Simulation summary

Formula  Space group  Method  Remark  Result
Rb4La3BiSe8  R-3m, no. 166  r2SCAN+rVV10  -  hydrostatic bulk modulus 36.7 GPa
a-ZrO2 with a Tc3Ni metal gate  -  r2SCAN with HSE06 band edges  a learned potential made the glass; doubtful  hole barrier 3.646 eV
Y4GeTe3  I4/mmm, no. 139  r2SCAN+rVV10  -  absorption of a small sphere in water (400 to 700 nm) 16 μm²/μm³; absorption of a small sphere in water (700 to 1350 nm) 15 μm²/μm³
WRe3S6Te2  P3m1  rVV10  -  lowest optical phonon at the zone centre (negative if imaginary) 12.90 cm⁻¹